First-principles data

Calculations on the (001) BaY2PtO5 surface (space group P4/mbm, No. 127) (terminated by half a layer of O, with Y2O beneath, from the bulk band edges) with r²SCAN yield a surface IP of 5.8 eV.

With r²SCAN, we obtain for a dilute P impurity in hexagonal Mn3Sn (remark: it replaces Mn; with a chemical potential of 0.0 eV for the replaced atom) an enthalpy of solution from the pure element of -0.19 eV.

With r²SCAN, we obtain for KNiF5 (space group P2_12_12_1, No. 19) (temperature: 300) a lattice thermal conductivity along the most conductive direction at 300 K (BTE, r2SCAN) of 1.19 W m⁻¹ K⁻¹, a directionally averaged lattice thermal conductivity κ_l at 300 K for a monoisotopic composition (Peierls–Boltzmann equation, r2SCAN) of 0.87 W m⁻¹ K⁻¹, a 4ph scattering rate Γ_4ph normalised by the total rate for heat-carrying modes at 300 K (BTE with r2SCAN force constants) of 15.0 %, a Λ_50 at 300 K (phonon BTE, r2SCAN) of 6.9 nm, a lattice thermal conductivity along the a axis at 300 K from the Boltzmann transport equation with r2SCAN of 0.72 W m⁻¹ K⁻¹ and a lattice contribution to the thermal conductivity along b at 300 K (Boltzmann transport, r2SCAN meta-GGA) of 0.70 W m⁻¹ K⁻¹.

With r²SCAN, we obtain for FeGeO (space group Amm2) a theoretical band-gap energy of 0.0 eV.

With r²SCAN+SOC, we obtain for hole transport in GeTe (space group Pnma, No. 62) (remark: The undoped crystal's own electrons and holes change the coefficient by 10 μV/K or more up to 10¹⁹ per cm³ at 600 K and up to 10²⁰ at 900 K, and the second set's often at heavier doping and lower temperature too. Those values, of which some even have their sign reversed, hang on the gap, and on giving electrons and holes the same relaxation time. r2SCAN usually makes a gap too narrow. HSE06 gives these bands a gap of 0.48 eV) a (S²σ/τ)_max at T = 300 K of 6.4 ×10¹⁰ W/(m K² s), a (S²σ/τ)_max at T = 600 K of 20 ×10¹⁰ W/(m K² s) and a (S²σ/τ)_max at T = 900 K of 36 ×10¹⁰ W/(m K² s).

Calculations on electron carriers in hexagonal La(OH)3 with HSE06+SOC yield a Seebeck coefficient at 600 K and a carrier concentration of 1e+18 cm⁻³ of -519 μV K⁻¹, a Seebeck coefficient at 600 K and a carrier concentration of 1e+19 cm⁻³ of -323 μV K⁻¹, a Seebeck coefficient at 600 K and a carrier concentration of 1e+20 cm⁻³ of -143 μV K⁻¹ and a Seebeck coefficient at 600 K and a carrier concentration of 1e+21 cm⁻³ of -36 μV K⁻¹.

Calculations on P63/mmc Zn(0001) on Fm-3m Na2Se(111) with r²SCAN+rVV10 (remark: this method failed a lab check: work of separation) yield a work of separation (WoS) of 0.414 J m⁻².

Calculations on RhPtCu2 (space group C2/m, No. 12) with r²SCAN yield an unsigned on-site spin magnetic moment (Rh, w/ SOC) of 0.16 Bohr magnetons.